- o-HfO$_{2}$ in Pca2$_{1}$, no. 29, substitutional K impurity at the Hf site: r2SCAN with HSE06 band edges zero phonon line (electron capture at charge -2) 4.30 eV, relaxation energy (electron capture at charge -2) 1.43 eV, mean phonon energy (electron capture at charge -2) 63 meV, lower bound on the Huang Rhys factor (electron capture at charge -2) 22.6, classical barrier to nonradiative capture (electron capture at charge -2) 1.45 eV, emission peak if radiative (electron capture at charge -2) 2.88 eV
- beta-NaGaO$_{2}$, missing Na atom: r2SCAN with HSE06 band edges (remark: further charges may be stable) zero phonon line (electron capture at charge 0) 2.89 eV, relaxation energy (electron capture at charge 0) 1.05 eV, mean phonon energy (electron capture at charge 0) 52 meV, lower bound on the Huang Rhys factor (electron capture at charge 0) 20.3, classical barrier to nonradiative capture (electron capture at charge 0) 0.80 eV, emission peak if radiative (electron capture at charge 0) 1.84 eV
- cubic Ba$_{2}$CaTeO$_{6}$ in Fm$\bar{3}$m, no. 225, missing Ba atom: r2SCAN with HSE06 band edges (remark: further charges may be stable) zero phonon line (electron capture at charge -1) 4.19 eV, relaxation energy (electron capture at charge -1) 1.06 eV, mean phonon energy (electron capture at charge -1) 52 meV, lower bound on the Huang Rhys factor (electron capture at charge -1) 20.2, classical barrier to nonradiative capture (electron capture at charge -1) 2.31 eV, emission peak if radiative (electron capture at charge -1) 3.13 eV
- cubic C in Fd$\bar{3}$m, no. 227, Cr interstitial defect: HSE06 hybrid DFT zero phonon line (hole capture at charge -1) 3.81 eV, relaxation energy (hole capture at charge -1) 0.15 eV, mean phonon energy (hole capture at charge -1) 112 meV, lower bound on the Huang Rhys factor (hole capture at charge -1) 1.3, classical barrier to nonradiative capture (hole capture at charge -1) 22.79 eV, emission width at 300 K (hole capture at charge -1) 0.31 eV
- columbite-type MgNb$_{2}$O$_{6}$, O interstitial: HSE06 hybrid DFT zero phonon line (electron capture at charge +1) 3.80 eV, relaxation energy (electron capture at charge +1) 1.40 eV, mean phonon energy (electron capture at charge +1) 81 meV, lower bound on the Huang Rhys factor (electron capture at charge +1) 17.4, classical barrier to nonradiative capture (electron capture at charge +1) 1.02 eV, emission peak if radiative (electron capture at charge +1) 2.39 eV
- monoclinic Mg$_{5}$ZnO$_{6}$ in C2/m, no. 12, substitutional Li impurity at the Mg site, Wyckoff site 4g, x = 0, y = 0.33, z = 0: r2SCAN with HSE06 band edges (remark: further charges may be stable) zero phonon line (electron capture at charge 0) 4.38 eV, relaxation energy (electron capture at charge 0) 0.95 eV, mean phonon energy (electron capture at charge 0) 72 meV, lower bound on the Huang Rhys factor (electron capture at charge 0) 13.1, classical barrier to nonradiative capture (electron capture at charge 0) 3.09 eV, emission peak if radiative (electron capture at charge 0) 3.43 eV
- ullmannite-type BiIrS, substitutional N impurity at the S site: r2SCAN with HSE06 band edges zero phonon line (electron capture at charge 0) 0.83 eV, relaxation energy (electron capture at charge 0) 0.49 eV, mean phonon energy (electron capture at charge 0) 26 meV, lower bound on the Huang Rhys factor (electron capture at charge 0) 19.0, classical barrier to nonradiative capture (electron capture at charge 0) 0.06 eV
- wolframite-type GaTaO$_{4}$, missing Ta atom: r2SCAN with HSE06 band edges (remark: further charges may be stable) zero phonon line (electron capture at charge -4) 2.42 eV, mean phonon energy (electron capture at charge -4) 52 meV, classical barrier to nonradiative capture (electron capture at charge -4) 0.13 eV
- orthorhombic CsErCdTe$_{3}$ in Cmcm, no. 63, Cd antisite on the Cs site: r2SCAN+rVV10 with HSE06 band edges zero phonon line (electron capture at charge 0) 1.26 eV, mean phonon energy (electron capture at charge 0) 9 meV
- La6MoO12 in R-3, La on Mo's site: r2SCAN with HSE06 band edges (remark: further charges may be stable) zero phonon line (electron capture at charge -2) 2.76 eV, relaxation energy (electron capture at charge -2) 0.81 eV, mean phonon energy (electron capture at charge -2) 49 meV, lower bound on the Huang Rhys factor (electron capture at charge -2) 16.5, classical barrier to nonradiative capture (electron capture at charge -2) 1.19 eV, emission peak if radiative (electron capture at charge -2) 1.96 eV
- monoclinic TiAs$_{2}$O$_{7}$ in C2/c, no. 15, Ti interstitial: r2SCAN with HSE06 band edges (remark: further charges may be stable) zero phonon line (hole capture at charge +3) 2.36 eV, relaxation energy (hole capture at charge +3) 0.84 eV, mean phonon energy (hole capture at charge +3) 84 meV, lower bound on the Huang Rhys factor (hole capture at charge +3) 10.0, classical barrier to nonradiative capture (hole capture at charge +3) 0.69 eV, emission peak if radiative (hole capture at charge +3) 1.52 eV
- tetragonal NaLi$_{3}$SiO$_{4}$ in I4$_{1}$/a, no. 88, substitutional Al impurity at the Si site: r2SCAN with HSE06 band edges (remark: further charges may be stable) zero phonon line (electron capture at charge 0) 4.12 eV, relaxation energy (electron capture at charge 0) 1.39 eV, mean phonon energy (electron capture at charge 0) 70 meV, lower bound on the Huang Rhys factor (electron capture at charge 0) 19.9, classical barrier to nonradiative capture (electron capture at charge 0) 1.35 eV, emission peak if radiative (electron capture at charge 0) 2.73 eV
- orthorhombic Si$_{2}$(CN$_{2}$)N$_{2}$ in Aea2, no. 41, Ti interstitial defect: DD-RSH-CAM zero phonon line (hole capture at charge +1) 3.73 eV, relaxation energy (hole capture at charge +1) 2.19 eV, mean phonon energy (hole capture at charge +1) 76 meV, lower bound on the Huang Rhys factor (hole capture at charge +1) 28.9, classical barrier to nonradiative capture (hole capture at charge +1) 0.27 eV, emission peak if radiative (hole capture at charge +1) 1.54 eV
- rhombohedral TlCd(NO$_{2}$)$_{3}$ in R3, no. 146, Cd interstitial: r2SCAN with HSE06 band edges (remark: further charges may be stable) zero phonon line (hole capture at charge +1) 1.59 eV, relaxation energy (hole capture at charge +1) 0.93 eV, mean phonon energy (hole capture at charge +1) 98 meV
- monoclinic Ca$_{3}$Ga$_{2}$N$_{4}$ in C2/c, no. 15, Ga antisite on the Ca site, 4e (0, 0.1, 0.25): r2SCAN with HSE06 band edges zero phonon line (hole capture at charge 0) 2.07 eV, relaxation energy (hole capture at charge 0) 0.80 eV, mean phonon energy (hole capture at charge 0) 49 meV, lower bound on the Huang Rhys factor (hole capture at charge 0) 16.3, classical barrier to nonradiative capture (hole capture at charge 0) 0.50 eV, emission peak if radiative (hole capture at charge 0) 1.26 eV
- KTbS2 in R-3m, K on Tb's site: r2SCAN+rVV10 with HSE06 band edges (remark: further charges may be stable) zero phonon line (electron capture at charge -1) 2.21 eV, relaxation energy (electron capture at charge -1) 0.55 eV, mean phonon energy (electron capture at charge -1) 23 meV, lower bound on the Huang Rhys factor (electron capture at charge -1) 23.5, classical barrier to nonradiative capture (electron capture at charge -1) 1.28 eV, emission peak if radiative (electron capture at charge -1) 1.67 eV
- olivine-type Ca$_{2}$SiS$_{4}$, substitutional P impurity at the Si site: r2SCAN with HSE06 band edges zero phonon line (hole capture at charge -1) 2.29 eV, relaxation energy (hole capture at charge -1) 1.38 eV, emission peak if radiative (hole capture at charge -1) 0.91 eV, emission width at 300 K (hole capture at charge -1) 0.64 eV
- cubic InP in F$\bar{4}$3m, no. 216, P antisite on the In site: r2SCAN+rVV10 with HSE06 band edges zero phonon line (hole capture at charge +1) 0.78 eV, relaxation energy (hole capture at charge +1) 0.28 eV, mean phonon energy (hole capture at charge +1) 30 meV, lower bound on the Huang Rhys factor (hole capture at charge +1) 9.2, classical barrier to nonradiative capture (hole capture at charge +1) 0.23 eV, emission peak if radiative (hole capture at charge +1) 0.50 eV
- R-Nb$_{2}$O$_{5}$, substitutional F impurity at the O site, on the 4i (0.15, 0, 0.51) site: DD-RSH-CAM (remark: further charges may be stable) zero phonon line (hole capture at charge 0) 4.34 eV, relaxation energy (hole capture at charge 0) 0.89 eV, mean phonon energy (hole capture at charge 0) 101 meV, lower bound on the Huang Rhys factor (hole capture at charge 0) 8.8, classical barrier to nonradiative capture (hole capture at charge 0) 3.34 eV, emission peak if radiative (hole capture at charge 0) 3.45 eV
- monoclinic Cu$_{2}$MgSiSeS$_{3}$ in Cm, no. 8, substitutional P impurity at the Si site: r2SCAN with HSE06 band edges zero phonon line (hole capture at charge 0) 1.56 eV, relaxation energy (hole capture at charge 0) 0.39 eV, mean phonon energy (hole capture at charge 0) 31 meV, lower bound on the Huang Rhys factor (hole capture at charge 0) 12.4, classical barrier to nonradiative capture (hole capture at charge 0) 0.90 eV, emission peak if radiative (hole capture at charge 0) 1.18 eV
- orthorhombic SrY$_{2}$O$_{4}$ in Pnma, no. 62, Sr antisite on the Y site, Wyckoff position 4c at (0.08, 0.25, 0.39): HSE06 hybrid DFT (remark: further charges may be stable) zero phonon line (electron capture at charge 0) 4.71 eV, relaxation energy (electron capture at charge 0) 1.04 eV, mean phonon energy (electron capture at charge 0) 49 meV, lower bound on the Huang Rhys factor (electron capture at charge 0) 21.0, classical barrier to nonradiative capture (electron capture at charge 0) 3.25 eV, emission peak if radiative (electron capture at charge 0) 3.67 eV
- ABW-type RbAlSiO$_{4}$, substitutional F impurity at the O site, site 4a: 0.01 0.41 0.52: r2SCAN with HSE06 band edges zero phonon line (hole capture at charge 0) 5.12 eV, relaxation energy (hole capture at charge 0) 3.25 eV, mean phonon energy (hole capture at charge 0) 51 meV, lower bound on the Huang Rhys factor (hole capture at charge 0) 63.4, classical barrier to nonradiative capture (hole capture at charge 0) 0.27 eV, emission peak if radiative (hole capture at charge 0) 1.87 eV
- monoclinic ZnWO$_{4}$ in P2/c, no. 13, substitutional N impurity at the O site, Wyckoff site 4g, x = 0.24, y = 0.12, z = 0.6: r2SCAN with HSE06 band edges (remark: further charges may be stable) zero phonon line (electron capture at charge 0) 2.69 eV, relaxation energy (electron capture at charge 0) 1.00 eV, mean phonon energy (electron capture at charge 0) 71 meV, lower bound on the Huang Rhys factor (electron capture at charge 0) 14.1, classical barrier to nonradiative capture (electron capture at charge 0) 0.70 eV, emission peak if radiative (electron capture at charge 0) 1.68 eV
- SrThBr6 in Pmma, La on Sr's site: r2SCAN+rVV10 with HSE06 band edges (remark: further charges may be stable; Its formation energy is below zero at every Fermi level, so either the crystal takes up this defect in bulk, or a competing phase that would limit it isn't listed) zero phonon line (hole capture at charge 0) 3.16 eV, relaxation energy (hole capture at charge 0) 0.56 eV, mean phonon energy (hole capture at charge 0) 17 meV, lower bound on the Huang Rhys factor (hole capture at charge 0) 33.7, classical barrier to nonradiative capture (hole capture at charge 0) 3.05 eV, emission peak if radiative (hole capture at charge 0) 2.61 eV